Computed values

According to PET-OMAD-S (machine-learned potential), NbRhAg2 (space group P4/mmm) has a volume of 16.1 Å³ per atom.